Computed values

Task: estimate the DFT-PBEsol result for orthorhombic O5SnZn4 (space group Imm2).
Answer: unit cell volume (Z = 2) 259.5 Å³ and volume per atom 12.97 Å³

Task: estimate the PET-OMAD-S (machine-learned potential) result for hexagonal I2MgZn (space group P63/mmc).
Answer: unit cell volume (8 atoms) 303.4 Å³

Task: estimate the SevenNet-l3i5 (machine-learned potential) result for tetragonal GeHfO8Si2 (space group I-4m2).
Answer: unit cell volume 249.4 Å³, number of formula units Z 2 and volume per atom 10.39 Å³

Task: estimate the SevenNet-0 (machine-learned potential) result for orthorhombic Ru (space group Cmcm).
Answer: unit cell volume 55.80 Å³ and number of atoms in the cell 4